Within r2SCAN, LiCdAuSn [F-43m] is found to have a cell volume V of 307.2 Å³ and a number of formula units Z of 4.
Cu4Nb3Ni8Ta [Fmm2] was studied in PBEsol, where its cell volume V (64 atoms) equals 782.1 Å³ and its volume per atom equals 12.22 Å³.
Within SevenNet-l3i5 (machine-learned potential), D022 NbNi3 is found to have a cell volume V (8 atoms) of 99.36 Å³.
Within M06-SX, ordered Sc0.5In0.5N [P4/nmm] is found to have a cell volume V of 95.99 Å³, a number of atoms in the cell of 8 and a volume per atom of 12.00 Å³.
Within PBE, Li2NbO6Ta [P4/mmm] is found to have a cell volume V of 124.0 Å³, a number of atoms in the cell of 10 and a volume per atom of 12.40 Å³.
SnGeTe2 [R-3m] was studied in r2SCAN, where its cell volume V (hexagonal axes) equals 353.1 Å³ and its number of formula units Z equals 3.
Within r2SCAN, BCoHfN [P4/nmm] is found to have a cell volume V of 79.12 Å³ and a number of atoms in the cell of 8.
Within PBE, PSe3Y4 [Pm-3m] is found to have a cell volume V of 189.2 Å³, a number of formula units Z of 1 and a volume per atom of 23.65 Å³.
Cd2N2Sr [P-3m1] was studied in PBEsol (remark: doubtful: it relaxed to a cell whose proportions differ from the given one's by over 8%), where its cell volume V equals 80.63 Å³, its number of formula units Z equals 1 and its volume per atom equals 16.13 Å³.
AgAsClNi [R3m] was studied in LDA, where its cell volume V (hexagonal axes) equals 200.9 Å³, its number of formula units Z equals 3 and its volume per atom equals 16.74 Å³.
Within LDA, barium titanium selenide [P6_3/mmc] is found to have a cell volume V of 239.1 Å³ and a number of formula units Z of 2.
Within r²SCAN+rVV10, SiTe2 [P21/c] is found to have a cell volume V of 404.2 Å³ and a number of formula units Z of 4.
Within r2SCAN, Ge2Nb2Y [I4/mmm] is found to have a cell volume V (10 atoms) of 195.6 Å³.
Within PET-OMAD-S (machine-learned potential), Ir3Pt [Pm-3m] is found to have a cell volume V of 57.01 Å³ and a number of formula units Z of 1.
Within MACE-MPA-0 (machine-learned potential), GeNa4O6Si [Cm] is found to have a cell volume V (24 atoms) of 334.0 Å³.
Within PBEsol, LiLa2RuO6 [C2/m] is found to have a cell volume V of 236.6 Å³ and a number of atoms in the cell of 20.
ordered Sn0.5Si0.5O2 [P-6m2] was studied in PET-OMat-S (machine-learned potential), where its cell volume V equals 273.1 Å³ and its number of atoms in the cell equals 12.
Within MACE-MPA-0 (machine-learned potential), Pd3S2 [R32] is found to have a cell volume V (hexagonal axes, Z = 3) of 261.6 Å³.
Ge2LuPt2 [I4/mmm] was studied in PBEsol, where its cell volume V (Z = 2) equals 179.1 Å³.
Within PBEsol, B6Nb2Y [P6/mmm] is found to have a cell volume V of 88.26 Å³ and a number of atoms in the cell of 9.
NSe4SrV3 [Cmc2_1] was studied in r2SCAN, where its cell volume V equals 726.5 Å³ and its number of formula units Z equals 4.
Co5Fe8Ni3 [P2/m] was studied in MACE-MPA-0 (machine-learned potential) (remark: doubtful: it relaxed to a cell whose proportions differ from the given one's by over 8%), where its cell volume V (16 atoms) equals 187.1 Å³.
Within HSE06, BeCdGe2Bi4 [I-4] is found to have a cell volume V (16 atoms) of 498.9 Å³.
BrClZr [P4/nmm] was studied in LDA, where its cell volume V equals 127.9 Å³ and its number of atoms in the cell equals 6.